Calculated properties

Q: What does PET-OMAD-S (machine-learned potential) give for NaAlSe2 (space group I-42d)?
A: The lowest optical phonon at the zone centre (negative if imaginary) is 54.02 cm⁻¹.

Q: What does r2SCAN meta-GGA give for Sc6ZnGa3 (space group P21/m)?
A: The largest spin moment within a sphere is 0.37 μB.

Q: What does r2SCAN+U+rVV10 give for Cs3CuCl5 (space group I422)?
A: The net moment is 0.11 μB/atom.

Task: estimate the r2SCAN with HSE06 band edges result for interstitial Li in RbIO4 (space group I41/a) (in equilibrium with the phases into which the crystal would decompose) (remark: further charges may be stable).
Answer: formation energy with Fermi level at valence band top (charge +1) -2.03 eV and formation energy with Fermi level at valence band top (charge -1) 6.20 eV

Q: What does OFR2 give for Hf2N (space group R-3m)?
A: The energy of formation is -1.34 eV/atom.

Q: What does r2SCAN+rVV10 give for K3Fe2Se4 (space group Pnma)?
A: The largest spin moment within a sphere is 3.46 μB and the best other order less best altermagnet is -3.4 meV per magnetic atom.

Q: What does r2SCAN meta-GGA give for Fe2Co3Si (space group Cmmm)?
A: The interband ε2 (3 eV) is 17 and the interband ε2 (5 eV) is 6.5.

Q: What does r2SCAN+U give for Ba2FeInO5 (space group Imma)?
A: The rms displacement along one axis at 0 K (Ba) is 0.037 Å, the rms displacement along one axis at 0 K (Fe) is 0.038 Å, the rms displacement along one axis at 0 K (In) is 0.033 Å and the rms displacement along one axis at 0 K (O) is 0.064 Å.

Task: estimate the r2SCAN meta-GGA result for NiAs-type NbS (initialized in the NiAs-type phase).
Answer: lattice constant a 3.294 Å, lattice constant c 6.630 Å, density 6.663 g/cm³, mean distance to the nearest neighbour 2.523 Å and shortest distance from Nb to another atom 2.523 Å
When it is measured, a = 3.32, c = 6.46 Å (NiAs type, with excess S, X-ray powder diffraction).

Q: What does HSE06 hybrid DFT give for Cd3MnTe4 (space group Pmm2)?
A: The theoretical least direct gap is 2.01 eV and the theoretical band gap with spin-orbit coupling is 1.81 eV.

Q: What does r2SCAN meta-GGA give for Na2Ga2GeS6 (space group Fdd2)?
A: The strongest infrared line is 362 cm-1, the strongest infrared line's intensity is 304 km/mol, the total infrared intensity is 3018 km/mol and the highest polar longitudinal frequency is 417 cm-1.

Task: estimate the r2SCAN meta-GGA result for TaRhAl2 (space group P4/mmm).
Answer: elastic constant (C11) 348 GPa, elastic constant (C12) 90.5 GPa, elastic constant (C13) 142 GPa, elastic constant (C33) 243 GPa, elastic constant (C44) 136 GPa and elastic constant (C66) 70.8 GPa

Q: What does r2SCAN meta-GGA give for Sr3InAlO6 (space group R-3c)?
A: The hole mass (in the ab plane) is 5.8 m_e and the hole mass (along c) is 4.0 m_e.

Task: estimate the r2SCAN+rVV10 result for In11Te16 (space group P-4m2).
Answer: states at the Fermi level 0.16 per eV per atom

Q: What does r2SCAN meta-GGA give for Ce2SbO2 (space group I4/mmm)?
A: The density is 6.92 g/cm³.

Q: What does r2SCAN meta-GGA give for tetragonal Na3PS4 (space group P-42_1c)?
A: The highest phonon at Γ with LO-TO splitting is 558 cm⁻¹.

Task: estimate the HSE06 hybrid DFT result for Sr2InRhO6 (space group P2_1/c).
Answer: theoretical band gap 1.47 eV

Task: estimate the r2SCAN meta-GGA result for Ta2VIr (space group P42/mmc).
Answer: plasma frequency 3.61 eV, rms Fermi velocity 4.23 ×10⁵ m/s, resistivity times mean free path 16.9 ×10⁻¹⁶ Ω m², lowest plasma frequency 3.56 eV, highest plasma frequency 3.63 eV and resistivity times mean free path along best axis 16.8 ×10⁻¹⁶ Ω m²

Task: estimate the r2SCAN meta-GGA result for Nb4Ru5Al (space group P4/mmm).
Answer: states at the Fermi level 0.68 per eV per atom

Q: What does r2SCAN meta-GGA give for the dilute limit of Bi doping in alpha-IrSn4 (remark: it replaces Sn; with a chemical potential of 0.0 eV for the replaced atom)?
A: The heat of solution from its element is 0.37 eV.

Q: What does r2SCAN meta-GGA give for Bi2Te2O5(TeO3)2 (space group P2_1/c)?
A: The net moment is 0.00 μB/atom.

Task: estimate the r2SCAN meta-GGA result for HoRhSi (space group Pnma).
Answer: mean interband ε2 from 800 to 2500 nm 28

Q: What does r2SCAN+rVV10 give for C26H34Br2N2 (space group P-1)?
A: The bulk modulus is 11 GPa.

Q: What does r2SCAN meta-GGA give for Mg3MnCoNi (space group F-43m)?
A: The shear modulus is 46 GPa and the Young's modulus is 113 GPa.

Q: What does r2SCAN meta-GGA give for Nb2O5 (space group C2)?
A: The electron mass (at 14° from the normal to the ab plane) is 0.84 m_e, the electron mass (along b) is 1.2 m_e and the electron mass (at 14° from a) is 2.3 m_e.
In the lab, Nb2O5 (phase not stated) shows an electron mass of 3 m_e (density-of-states).

Task: estimate the r2SCAN meta-GGA result for ScPtZn3 (space group P2_1/m).
Answer: states at Fermi level with spin-orbit coupling 0.23 per eV per atom and cohesive energy with spin-orbit coupling 3.31 eV/atom

Q: What does r2SCAN + SOC give for positive charge carriers (holes) in stannite Cu2ZnGeS4 (space group I-42m) (remark: The undoped crystal's own electrons and holes change the coefficient by 10 μV/K or more up to 10¹⁹ per cm³ at 900 K, and the second set's often at heavier doping and lower temperature too. Those values hang on the gap, and on giving electrons and holes the same relaxation time. r2SCAN usually makes a gap too narrow. HSE06 gives these bands a gap of 1.64 eV)?
A: The highest power factor over relaxation time (300 K) is 12 ×10¹⁰ W/(m K² s), the highest power factor over relaxation time (600 K) is 41 ×10¹⁰ W/(m K² s) and the highest power factor over relaxation time (900 K) is 69 ×10¹⁰ W/(m K² s).

Task: estimate the HSE06 hybrid DFT result for BSi2P (space group I-42d) (at 4 GPa).
Answer: change in volume -2.900 %

Q: What does r2SCAN with HSE06 band edges give for a Cd-on-S antisite (Cd_S) in MgCd2S3 (space group Imm2) (2b position, fractional coordinates 0, 0.5, 0.27)?
A: The emission width at 300 K (electron capture at charge +3) is 0.45 eV.

Q: What does r2SCAN+rVV10 give for R-3m RbDyS2(10-14) on P4mm BaTiO3(210)?
A: The work of separation is 1.43 J/m², the shortest distance across is 2.26 Å and the interface dipole is -0.174 eV.

Task: estimate the r2SCAN meta-GGA result for PbCdOCl2 (space group P21/c).
Answer: highest polar longitudinal frequency 505 cm-1

Task: estimate the r2SCAN+rVV10 result for SnSiGe2 (space group Pm).
Answer: density of states within about 0.4 eV of the Fermi level 0.045 states/eV per atom